First-principles data

compound	space group	method	result
Hf4PdC2	Cmcm	r2SCAN	main component Vzz of the EFG tensor at Pd -15.4 ×10²¹ V/m²; EFG asymmetry parameter η at the Pd site 0.55; abs(CQ) for Pd 245 MHz; position of the highest-frequency peak in the palladium NQR spectrum 69.9 MHz; main component Vzz of the EFG tensor at C 0.27 ×10²¹ V/m²; EFG asymmetry parameter η at the C site 0.64
V3Sb2S6	P63/mcm	r2SCAN	main component Vzz of the EFG tensor at Sb 28.5 ×10²¹ V/m²; EFG asymmetry parameter η at the Sb site 0.02; abs(CQ) for Sb 374 MHz; position of the highest-frequency peak in the antimony NQR spectrum 112 MHz; main component Vzz of the EFG tensor at V -4.16 ×10²¹ V/m²; EFG asymmetry parameter η at the V site 0.49
KCuSnCl6	P-31c	r2SCAN+rVV10	main component Vzz of the EFG tensor at K -0.92 ×10²¹ V/m²; EFG asymmetry parameter η at the K site 0.00; abs(CQ) for K 1.35 MHz; position of the highest-frequency peak in the potassium NQR spectrum 0.673 MHz; main component Vzz of the EFG tensor at Cu 0.97 ×10²¹ V/m²; EFG asymmetry parameter η at the Cu site 0.00
BaSrNi	P2_1/m	r2SCAN+rVV10	main component Vzz of the EFG tensor at Ba -5.32 ×10²¹ V/m²; EFG asymmetry parameter η at the Ba site 0.15; abs(CQ) for Ba 30.3 MHz; position of the highest-frequency peak in the barium NQR spectrum 15.2 MHz; main component Vzz of the EFG tensor at Sr 4.40 ×10²¹ V/m²; EFG asymmetry parameter η at the Sr site 0.62
InSbS2	R-3m	r2SCAN+rVV10	main component Vzz of the EFG tensor at In -0.45 ×10²¹ V/m²; EFG asymmetry parameter η at the In site 0.00; abs(CQ) for In 8.48 MHz; position of the highest-frequency peak in the indium NQR spectrum 1.41 MHz; main component Vzz of the EFG tensor at Sb 26.4 ×10²¹ V/m²; EFG asymmetry parameter η at the Sb site 0.00
Pb2PoI2	R-3m	r2SCAN+rVV10	main component Vzz of the EFG tensor at Pb 0.74 ×10²¹ V/m²; EFG asymmetry parameter η at the Pb site 0.00; main component Vzz of the EFG tensor at Po 4.96 ×10²¹ V/m²; EFG asymmetry parameter η at the Po site 0.00; main component Vzz of the EFG tensor at I -0.97 ×10²¹ V/m²; EFG asymmetry parameter η at the I site 0.00
K2HgCl2F2	Pbam	r2SCAN	main component Vzz of the EFG tensor at K -1.09 ×10²¹ V/m²; EFG asymmetry parameter η at the K site 0.72; abs(CQ) for K 1.59 MHz; position of the highest-frequency peak in the potassium NQR spectrum 0.859 MHz; main component Vzz of the EFG tensor at Cl -8.01 ×10²¹ V/m²; EFG asymmetry parameter η at the Cl site 0.09
Mn2NiAl	I-4m2	r2SCAN	main component Vzz of the EFG tensor at Ni -0.92 ×10²¹ V/m²; EFG asymmetry parameter η at the Ni site 0.00; abs(CQ) for Ni 3.59 MHz; position of the highest-frequency peak in the nickel NQR spectrum 1.79 MHz; main component Vzz of the EFG tensor at Al 0.06 ×10²¹ V/m²; EFG asymmetry parameter η at the Al site 0.00
Mn5Rh	Amm2	r2SCAN	main component Vzz of the EFG tensor at Rh 3.76 ×10²¹ V/m²; EFG asymmetry parameter η at the Rh site 0.53
Pd3Cu2As	Cmmm	r2SCAN	main component Vzz of the EFG tensor at As 5.27 ×10²¹ V/m²; EFG asymmetry parameter η at the As site 0.08; abs(CQ) for As 39.7 MHz; position of the highest-frequency peak in the arsenic NQR spectrum 19.8 MHz
Mg6PdBi3	P21/m	r2SCAN+rVV10	main component Vzz of the EFG tensor at Pd -4.58 ×10²¹ V/m²; EFG asymmetry parameter η at the Pd site 0.22; abs(CQ) for Pd 73.1 MHz; position of the highest-frequency peak in the palladium NQR spectrum 21.7 MHz
Rb3Mn2F7	I4/mmm	r2SCAN+U	main component Vzz of the EFG tensor at Mn -0.83 ×10²¹ V/m²; EFG asymmetry parameter η at the Mn site 0.00; abs(CQ) for Mn 6.62 MHz; position of the highest-frequency peak in the manganese NQR spectrum 1.98 MHz
Ca2AgBiS4	Fmm2	r2SCAN	main component Vzz of the EFG tensor at Bi -5.63 ×10²¹ V/m²; EFG asymmetry parameter η at the Bi site 0.58; abs(CQ) for Bi 57.4 MHz; position of the highest-frequency peak in the bismuth NQR spectrum 9.31 MHz
YMgB	Cmcm	r2SCAN	main component Vzz of the EFG tensor at Y 5.42 ×10²¹ V/m²; EFG asymmetry parameter η at the Y site 0.28; main component Vzz of the EFG tensor at Mg -0.29 ×10²¹ V/m²; EFG asymmetry parameter η at the Mg site 0.26; abs(CQ) for Mg 1.37 MHz; position of the highest-frequency peak in the magnesium NQR spectrum 0.407 MHz
Ra2MnSi2O7	P-42_1m	r2SCAN+U	main component Vzz of the EFG tensor at Si 3.30 ×10²¹ V/m²; EFG asymmetry parameter η at the Si site 0.72
Cr3Pt	Pm-3n	r2SCAN	main component Vzz of the EFG tensor at Cr 3.66 ×10²¹ V/m²; EFG asymmetry parameter η at the Cr site 0.04; abs(CQ) for Cr 13.3 MHz; position of the highest-frequency peak in the chromium NQR spectrum 6.63 MHz
Ta10SeS3	P4mm	r2SCAN+rVV10	main component Vzz of the EFG tensor at Se 8.00 ×10²¹ V/m²; EFG asymmetry parameter η at the Se site 0.00
Zr5Al3S	P6_3/mcm	r2SCAN	main component Vzz of the EFG tensor at Al 1.60 ×10²¹ V/m²; EFG asymmetry parameter η at the Al site 0.25; abs(CQ) for Al 5.68 MHz; position of the highest-frequency peak in the aluminum NQR spectrum 1.68 MHz; main component Vzz of the EFG tensor at S -3.04 ×10²¹ V/m²; EFG asymmetry parameter η at the S site 0.00
Ca2Rh4AuSb3	P-4m2	r2SCAN	main component Vzz of the EFG tensor at Ca 1.20 ×10²¹ V/m²; EFG asymmetry parameter η at the Ca site 0.32; abs(CQ) for Ca 1.19 MHz; position of the highest-frequency peak in the calcium NQR spectrum 0.252 MHz
YAg	Pnma	r2SCAN	main component Vzz of the EFG tensor at Y 4.64 ×10²¹ V/m²; EFG asymmetry parameter η at the Y site 0.39; main component Vzz of the EFG tensor at Ag -8.29 ×10²¹ V/m²; EFG asymmetry parameter η at the Ag site 0.39
K2CdBiH	P2_1/m	r2SCAN+rVV10	main component Vzz of the EFG tensor at H 0.38 ×10²¹ V/m²; EFG asymmetry parameter η at the H site 0.08; abs(CQ) for H 0.026 MHz; position of the highest-frequency peak in the hydrogen NQR spectrum 0.020 MHz
Fr2LiPd3F12	R-3m	r2SCAN	main component Vzz of the EFG tensor at Fr 2.93 ×10²¹ V/m²; EFG asymmetry parameter η at the Fr site 0.31; main component Vzz of the EFG tensor at Li 0.011 ×10²¹ V/m²; EFG asymmetry parameter η at the Li site 1; abs(CQ) for Li 0.011 MHz; position of the highest-frequency peak in the lithium NQR spectrum 0.006 MHz
Ni4B2S6O25	P-3	r2SCAN+U	main component Vzz of the EFG tensor at B -0.92 ×10²¹ V/m²; EFG asymmetry parameter η at the B site 0.00; abs(CQ) for B 0.902 MHz; position of the highest-frequency peak in the boron NQR spectrum 0.451 MHz; main component Vzz of the EFG tensor at S 2.27 ×10²¹ V/m²; EFG asymmetry parameter η at the S site 0.70
Fe3PdPt6	P2_1/m	r2SCAN	main component Vzz of the EFG tensor at Pd -0.68 ×10²¹ V/m²; EFG asymmetry parameter η at the Pd site 0.73; abs(CQ) for Pd 10.9 MHz; position of the highest-frequency peak in the palladium NQR spectrum 3.00 MHz
C14H16FeN2O6	P2_1/c	r2SCAN+rVV10	main component Vzz of the EFG tensor at N -7.27 ×10²¹ V/m²; EFG asymmetry parameter η at the N site 0.21; abs(CQ) for N 3.59 MHz; position of the highest-frequency peak in the nitrogen NQR spectrum 2.88 MHz; main component Vzz of the EFG tensor at Fe 18.5 ×10²¹ V/m²; EFG asymmetry parameter η at the Fe site 0.26
V6GeAs	Pm-3	r2SCAN	main component Vzz of the EFG tensor at V 0.97 ×10²¹ V/m²; EFG asymmetry parameter η at the V site 0.81; abs(CQ) for V 1.22 MHz; position of the highest-frequency peak in the vanadium NQR spectrum 0.243 MHz; main component Vzz of the EFG tensor at Ge 0.00 ×10²¹ V/m²; main component Vzz of the EFG tensor at As 0.00 ×10²¹ V/m²
K2Co(NO2)2Cl2	P-1	r2SCAN+U	main component Vzz of the EFG tensor at K 1.26 ×10²¹ V/m²; EFG asymmetry parameter η at the K site 0.44; abs(CQ) for K 1.83 MHz; position of the highest-frequency peak in the potassium NQR spectrum 0.944 MHz; main component Vzz of the EFG tensor at Co 10.1 ×10²¹ V/m²; EFG asymmetry parameter η at the Co site 0.94
Rb3U3GeSe8	R-3m	r2SCAN+rVV10	main component Vzz of the EFG tensor at Rb -4.81 ×10²¹ V/m²; EFG asymmetry parameter η at the Rb site 0.56; abs(CQ) for Rb 15.5 MHz; position of the highest-frequency peak in the rubidium NQR spectrum 8.16 MHz; main component Vzz of the EFG tensor at Ge -2.27 ×10²¹ V/m²; EFG asymmetry parameter η at the Ge site 0.00
Sc3IrIn3Ge2	P-62m	r2SCAN	main component Vzz of the EFG tensor at Sc -1.82 ×10²¹ V/m²; EFG asymmetry parameter η at the Sc site 0.44; abs(CQ) for Sc 9.66 MHz; position of the highest-frequency peak in the scandium NQR spectrum 2.03 MHz; main component Vzz of the EFG tensor at In -14.7 ×10²¹ V/m²; EFG asymmetry parameter η at the In site 0.47
Ba6PdAu2	P2_1/c	r2SCAN	main component Vzz of the EFG tensor at Pd -3.29 ×10²¹ V/m²; EFG asymmetry parameter η at the Pd site 0.60; abs(CQ) for Pd 52.5 MHz; position of the highest-frequency peak in the palladium NQR spectrum 14.8 MHz
SrRuZnGa2	P4/mmm	r2SCAN	main component Vzz of the EFG tensor at Sr 0.55 ×10²¹ V/m²; EFG asymmetry parameter η at the Sr site 0.00; abs(CQ) for Sr 4.04 MHz; position of the highest-frequency peak in the strontium NQR spectrum 0.674 MHz; main component Vzz of the EFG tensor at Ru -0.89 ×10²¹ V/m²; EFG asymmetry parameter η at the Ru site 0.00
La8Zn	I4/mmm	r2SCAN	main component Vzz of the EFG tensor at Zn 1.27 ×10²¹ V/m²; EFG asymmetry parameter η at the Zn site 0.00; abs(CQ) for Zn 3.75 MHz; position of the highest-frequency peak in the zinc NQR spectrum 1.12 MHz